Computed values

- rhombohedral Ca2O16Ti7 (R-3, rhombohedral): r2SCAN meta-GGA constant-volume heat capacity at 50 K 38 J/(mol K), constant-volume heat capacity at 100 K 152 J/(mol K), constant-volume heat capacity at 200 K 352 J/(mol K), constant-volume heat capacity at 298 K 462 J/(mol K), constant-volume heat capacity at 600 K 572 J/(mol K), constant-volume heat capacity at 1000 K 605 J/(mol K)
- double perovskite Ca2GaO6Ta: r2SCAN meta-GGA constant-volume heat capacity at 50 K 23 J/(mol K), constant-volume heat capacity at 100 K 79 J/(mol K), constant-volume heat capacity at 200 K 157 J/(mol K), constant-volume heat capacity at 298 K 195 J/(mol K), constant-volume heat capacity at 600 K 233 J/(mol K), constant-volume heat capacity at 1000 K 243 J/(mol K)
- orthorhombic Ge2NiSr (Cmcm, orthorhombic): r2SCAN meta-GGA constant-volume heat capacity at 50 K 32.8 J/(mol K), constant-volume heat capacity at 100 K 69.2 J/(mol K), constant-volume heat capacity at 200 K 90.4 J/(mol K), constant-volume heat capacity at 298 K 95.2 J/(mol K), constant-volume heat capacity at 600 K 98.8 J/(mol K), constant-volume heat capacity at 1000 K 99.2 J/(mol K)
- hexagonal BrLa5Sn3 (P63/mcm, hexagonal): r2SCAN meta-GGA constant-volume heat capacity at 50 K 130.5 J/(mol K), constant-volume heat capacity at 100 K 192.6 J/(mol K), constant-volume heat capacity at 200 K 216.0 J/(mol K), constant-volume heat capacity at 298 K 220.5 J/(mol K), constant-volume heat capacity at 600 K 223.2 J/(mol K), constant-volume heat capacity at 1000 K 224.1 J/(mol K)